compound	cell volume V (lab-measured) [Å³]
LiH (cF8, Fm-3m, 8 atoms per cell)	68